First-principles data

With r2SCAN with HSE06 band edges, we obtain for a C substitutional on As in monoclinic CoAs2 (cobalt diarsenide) [P2_1/c] (site 4e at 0.16 0.13 0.83, in the growth that favours it most) an energy of defect formation with the Fermi level at the gap centre of 3.46 eV.
Calculations on tetragonal Br6 Ge1 In2 Sn1 [P4mm] with r2SCAN+rVV10 yield an electron band mass of 0.25 m0.
With r2SCAN, we obtain for amorphous Ni60Zr29Ti11 (remark: a learned potential made the glass) a mass density ρm of 7.662 g/cc and an E_form of -0.330 eV/atom.
With r2SCAN, we obtain for tetragonal B2 Ge1 Ta4 W1 [I4/mcm] a mass per unit volume of 15.00 g/cc, an E_compound − E_competing phases of -42 meV per atom, a crystal binding energy relative to isolated atoms of 7.66 eV/atom and a N(EF) of 0.22 per eV per atom.
With HSE06, we obtain for the (001) surface of K2MgCl4 [I4/mmm] (ending in Cl over K, from the bulk band edges) a surface electron affinity of 0.8 eV.
With r2SCAN, we obtain for monoclinic Nb1 O6 Ti1 Y1 [P2_1/c] a hole mass 8° off the ab-plane normal of 1.4 m0, a hole eff. mass (b direction) of 2.5 m0 and a valence-band hole effective mass at an angle of 8° to a of 6.7 m0.
With r2SCAN, we obtain for amorphous Ge16Sb16Se68 (remark: a learned potential made the glass) a static k value of 12.8.
Calculations on hexagonal Au1 Ba1 Sb1 [P-6m2] with r2SCAN+rVV10 yield an orbital-resolved DOS at EF for Ba 5d (eV⁻¹ per Ba atom) of 0.19, an orbital-resolved DOS at EF for Au 5d (eV⁻¹ per Au atom) of 0.010, an orbital-resolved DOS at EF for Sb 5s (eV⁻¹ per Sb atom) of 0.004 and an orbital-resolved DOS at EF for Sb 5p (eV⁻¹ per Sb atom) of 0.059.
Calculations on BaPd2 [P6/mmm] with r2SCAN (remark: doubtful) yield a mean Fermi speed of 4.680 10⁵ m/s.
Calculations on orthorhombic Ag1 Sc2 Si3 [Fmmm] with r2SCAN yield a silver electric field gradient (Vzz) of 3.87 ×10²¹ V/m² and an Ag quadrupolar asymmetry parameter ηQ of 0.28.
With r2SCAN, we obtain for tetragonal B1 Ca1 Co2 P1 [I4mm] an average interband ε₂ between 800 and 2500 nm of 19.
With PBEsol, we obtain for hexagonal B1 Hf5 Si3 [P6_3/mcm] a B0 of 159 GPa.
With HSE06, we obtain for CuSeO4 [C2/c] a calculated energy gap of 3.9 eV.
Calculations on tetragonal Ca1 Cu4 In8 [I4/mmm] with r2SCAN yield an occupation n_3d per Cu atom of 9.8, an occupied Cu 3d band center relative to the Fermi level of -3.43 eV, an occupation n_5s per In atom of 1.2, an occupied In 5s band center relative to the Fermi level of -5.83 eV, an occupation n_5p per In atom of 2.3 and an occupied In 5p band center relative to the Fermi level of -3.80 eV.
Calculations on Al0.62Si0.38O1.69 glass with r2SCAN+rVV10 (remark: a learned potential made the glass; this method failed its lab check; its conductivities tend to be low) yield a vibrational thermal conductivity at 600 K in the Allen–Feldman model of 1.36 W/m-K.
Calculations on hexagonal TiO (titanium monoxide) [P-62m] (-0.75% biaxial strain in the (0001) plane) with AM05 (remark: doubtful: the average over energy may be far from the value at the Fermi level itself, and can even change the other way) yield a density of states within about 0.2 eV of the Fermi energy of 0.175 states/eV per atom.
Calculations on rhombohedral Ag1 Pt2 Zn1 [R-3m] with r2SCAN (remark: metallic, and in good metals electrons carry most of the heat) yield a K/μ of 3.26, a longitudinal speed of sound of 4.06 km/s, a shear-wave speed cs of 1.89 km/s, an average sound velocity of 2.13 km/s, a Debye temperature θD of 256 K and a minimum phonon thermal conductivity of 0.71 W/m-K.
With r2SCAN, we obtain for tetragonal In1 Ir2 Sc3 [P4/mmm] an energy width ΔE of the hyperbolic window of 0.00 eV and an average interband ε₂ between 800 and 2500 nm of 34.
With r2SCAN+U, we obtain for triclinic NiTiO3 (nickel titanate) [P1] an elastic stiffness C24 of 0.2 GPa, an elastic stiffness C25 of -1.6 GPa, an elastic stiffness C26 of -2.6 GPa, an elastic stiffness C34 of 0.7 GPa, an elastic stiffness C35 of 4.0 GPa and an elastic stiffness C36 of -4.6 GPa.
Calculations on Cs2AgScF6 [Fm-3m] with r2SCAN yield a density of states effective mass for electrons of 0.62 m0, an effective conduction band density of states (300 K) of 1.2e+19 cm⁻³, a splitting between the lowest and second-lowest conduction bands of 1.07 eV, a hole effective mass of 4.6 m0, a hole DOS effective mass of 22 m0 and a valence band effective density of states Nv at 300 K of 2.6e+21 cm⁻³.
With r2SCAN, we obtain for a Zn substitutional on Mg (next to 3 Ni and 5 Rh) in rhombohedral Mg4 Ni1 Rh3 [R-3m] (1 in 16) a density of states within about 0.4 eV of the Fermi energy of 0.511 states/eV per atom.
With r2SCAN and r2SCAN+rVV10, we obtain for C5H8LiNO4 [P1] a maximum polar LO phonon wavenumber of 3240 cm⁻¹.
With r2SCAN + SOC, we obtain for mobile holes (h⁺) in orthorhombic Ba1 C2 Ni1 [Amm2] (remark: The undoped crystal's own electrons and holes change the coefficient by 10 μV/K or more up to 10¹⁸ per cm³ at 300 K, up to 10²⁰ at 600 K and up to 10²⁰ at 900 K, and the second set's often at heavier doping and lower temperature too. Those values, of which some even have their sign reversed, hang on the gap, and on giving electrons and holes the same relaxation time. r2SCAN usually makes a gap too narrow. HSE06 gives these bands a gap of 0.77 eV) a maximum S²σ/τ at 300 K of 9.7 ×10¹⁰ W/(m K² s), a maximum S²σ/τ at 600 K of 29 ×10¹⁰ W/(m K² s) and a maximum S²σ/τ at 900 K of 47 ×10¹⁰ W/(m K² s).
Calculations on monoclinic Cl6 Ga2 Zr1 [P2_1/c] with r2SCAN+rVV10 yield a Zr quadrupolar coupling constant CQ (absolute value) of 6.43 MHz and a frequency of the uppermost Zr NQR line of 1.71 MHz.
With r2SCAN, we obtain for CaIrSn2 [Cmcm] a u_rms(Sn) along a at 298 K of 0.078 Å, a u_rms(Sn) along b at 298 K of 0.089 Å and an rms thermal displacement of Sn atoms parallel to c at 298 K of 0.075 Å.
Calculations on BaTb2ZnO5 [Pnma] with r2SCAN yield an average net Bader charge per Ba atom of 1.55 e, an average net Bader charge per Tb atom of 2.14 e, an average net Bader charge per Zn atom of 1.23 e and an average net Bader charge per O atom of -1.41 e.
Calculations on monoclinic C10H8As3O6Nb [C2] with r2SCAN+D3(BJ) yield an electron band mass of 1.02 m0.
Calculations on orthorhombic K2 Pd1 S2 [Pbam] with EV93 yield an electron band mass of 0.91 m0.
With r2SCAN+rVV10, we obtain for YB [R-3m] an enthalpy of formation of -0.4 eV/atom.
Calculations on a film of Im-3m Cs(110) on Pnma NiGe(101) with r2SCAN+rVV10 yield an interface separation energy of 1.04 J/m², a minimum interfacial distance of 3.37 Å and a contact potential difference of -2.85 eV.
Calculations on the rhombohedral Ga2 In3 P2 Sb3 (11-20) surface [R3m] (6.5 Å film) with r2SCAN yield an average nearest-neighbour interatomic distance of 2.587 Å, a height difference between the highest and lowest nuclei in the film of 5.227 Å and a minimum nearest-neighbour distance of 2.377 Å.
Calculations on Fe3CrSn2(PO4)6 [R3] with r2SCAN+U yield an electron band mass of 46.00 m0.